DFT results

## CuF6Rb2Rh (space group Fm-3m)
PET-MAD-S 1.6+D3(BJ) (machine-learned potential) results
bulk modulus B0: 74 GPa

## Co3Ge5Y2 (space group Ibam)
r²SCAN results
bulk modulus B0: 123 GPa

## AlGaS2Te (space group Imm2), 1 + 1 superlattice
PBEsol results
bulk modulus B0: 28 GPa

## Al7Th2 (space group Pbam)
r²SCAN results
bulk modulus B0: 90 GPa

## ScNbZn6 (space group P4/mmm)
r²SCAN results
bulk modulus B0: 106 GPa

## CrRh6Ga (space group P4/mmm)
r²SCAN results
bulk modulus B0: 239 GPa

## FeMn2NNi (space group P4/mmm)
r²SCAN results
bulk modulus B0: 169 GPa

## bismuth nickelate (BiNiO3) (space group R3)
r²SCAN+U results
bulk modulus B0: 119 GPa

## AlSi3Ti2 (space group Amm2)
r²SCAN results
bulk modulus B0: 133 GPa

## Al2Co3O12Si3 garnet
revTPSS results
bulk modulus B0: 180 GPa

## lanthanum oxysulfate (La2O2(SO4)) (space group C2/c)
r²SCAN results
bulk modulus B0: 111 GPa

## PdSe (space group P42/mbc)
r²SCAN results
bulk modulus B0: 104 GPa